{"formula": "Ca2Ag7Al12", "sg": "No. 174", "xc": "r2SCAN", "DOS at the Fermi level [per eV per atom]": 0.31}
{"formula": "La5Rh2In", "sg": "No. 140", "xc": "r2SCAN", "DOS at the Fermi level [per eV per atom]": 0.85}
{"formula": "TaVCoPt", "sg": "No. 47", "xc": "r2SCAN", "DOS at the Fermi level [per eV per atom]": 0.54}
{"formula": "RuRh6Zn", "sg": "No. 123", "xc": "r2SCAN", "DOS at the Fermi level [per eV per atom]": 0.91}
{"formula": "CuCo2Cr6Se12", "sg": "No. 12", "xc": "r2SCAN", "DOS at the Fermi level [per eV per atom]": 0.23}
{"formula": "TaPt2Zn", "sg": "P4/mmm", "xc": "r2SCAN", "DOS at the Fermi level [per eV per atom]": 0.32}
{"formula": "Ba2Mg6PdGa", "sg": "R-3m", "xc": "r2SCAN", "DOS at the Fermi level [per eV per atom]": 0.44}
{"formula": "BaPt2GaSn", "sg": "P4/nmm", "xc": "r2SCAN", "DOS at the Fermi level [per eV per atom]": 0.65}
{"formula": "CaLaPt2In4", "sg": "No. 38", "xc": "r2SCAN", "DOS at the Fermi level [per eV per atom]": 0.49}
{"formula": "PdAg4Sn", "sg": "C2/m", "xc": "r2SCAN", "DOS at the Fermi level [per eV per atom]": 0.32}
{"formula": "Li4ZrNbTe2O12", "sg": "No. 1", "xc": "r2SCAN", "DOS at the Fermi level [per eV per atom]": 0.12}
{"formula": "La3Pt2ZnIn3", "sg": "P-62m", "xc": "r2SCAN", "DOS at the Fermi level [per eV per atom]": 0.38}
{"formula": "Sr6RhPd", "sg": "No. 12", "xc": "r2SCAN+rVV10", "DOS at the Fermi level [per eV per atom]": 0.56}
{"formula": "orthorhombic dimanganese boride", "xc": "r2SCAN", "DOS at the Fermi level [per eV per atom]": 0.22}
{"formula": "V4W3Mo", "sg": "No. 47", "xc": "r2SCAN", "DOS at the Fermi level [per eV per atom]": 0.79}
{"formula": "Cu2MnGaS4", "sg": "No. 121", "xc": "r2SCAN", "DOS at the Fermi level [per eV per atom]": 0.41}